Simulation summary

Sc2WC2 [C2/c], face: (1 0 -1), rich: C
functional: DFT-r2SCAN
surface energy of the most stable (10−1) termination in the C-rich limit: 1.82 J/m²
work function Φ of the lowest-energy (10−1) surface termination at the C-rich limit: 3.52 eV